Simulation summary

Measurements on SmN (Fm-3m) find a formation enthalpy of -330 kJ/mol, or -1.71 eV/atom (rock salt). Calculations on SmN [Fm-3m] with r2SCAN yield a formation enthalpy of -1.73 eV/atom.

In the lab, MgI2 (P-3m1) shows a formation enthalpy of -86 kcal/mol (298 K). With r2SCAN+rVV10, we obtain for MgI2 [P63mc] a formation enthalpy of -1.22 eV/atom.

Calculations on CsMnSb (cesium manganese antimonide) [#129] with PBE yield a formation enthalpy of -0.20 eV/atom.

Calculations on intermetallic Zr2ZnGa3Al2 [#107] with r2SCAN yield a formation enthalpy of -0.52 eV/atom.

Measurements on MoO2Br2 (phase not stated) find a formation enthalpy of -150.4 kcal/mol, or -1.304 eV/atom (298 K). Calculations on molybdenum dioxydibromide [#42] with optB86b-vdW yield a formation enthalpy of -1.36 eV/atom.

With r2SCAN, we obtain for BaSiN2 [I-42d] a formation enthalpy of -1.26 eV/atom.

Calculations on caesium hexafluoroplatinate(IV) [#164] with HSE06 yield a formation enthalpy of -2.28 eV/atom.

With PBEsol, we obtain for ZnBe2N2 (zinc beryllium nitride) [#166] a formation enthalpy of -0.65 eV/atom.

Calculations on Ag2Ti2P2S11 [#62] with r2SCAN+rVV10 yield a formation enthalpy of -0.70 eV/atom.

Calculations on LaIr2BeB [Fdd2] with PBE yield a formation enthalpy of -0.70 eV/atom.

Calculations on NaTlO2 (sodium thallium oxide) [#166] with r2SCAN+rVV10 yield a formation enthalpy of -1.31 eV/atom.

With r2SCAN, we obtain for Mg(OH)F [Pmn21] a formation enthalpy of -2.61 eV/atom.

With r2SCAN, we obtain for Ca2MgP2 (calcium magnesium phosphide) [#14] a formation enthalpy of -1.20 eV/atom.

With r2SCAN+D4, we obtain for HgAs2Br4 [#2] a formation enthalpy of -0.33 eV/atom.

Calculations on Cu2ZnGeTe4 [#25] with r2SCAN+rVV10 yield a formation enthalpy of -0.18 eV/atom.

Calculations on CoNiAs2 (cobalt nickel arsenide) [#164] with r2SCAN yield a formation enthalpy of -0.22 eV/atom.

Calculations on Sn2(BF4)F3 [#46] with r2SCAN+rVV10 yield a formation enthalpy of -2.73 eV/atom.

Calculations on NaCrP2S6 [#13] with PBE yield a formation enthalpy of -0.57 eV/atom.

Calculations on BaGaF [Cmcm] with r2SCAN yield a formation enthalpy of -2.27 eV/atom.

With r2SCAN, we obtain for NaZn2As2H [#156] a formation enthalpy of -0.34 eV/atom.

In the lab, HfB (phase not stated) shows a formation enthalpy of -47 kcal/mol, or -1.02 eV/atom (298 K). Calculations on rock-salt hafnium monoboride [#225] with WC yield a formation enthalpy of -0.50 eV/atom.

Calculations on YFe2O4 (yttrium iron oxide) [#12] with r2SCAN+U yield a formation enthalpy of -2.42 eV/atom.

With r2SCAN+rVV10, we obtain for BeHAsO4·H2O [P1] a formation enthalpy of -1.53 eV/atom.

Calculations on Zn5S2Se2Te [I-4m2] with PBE yield a formation enthalpy of -0.67 eV/atom.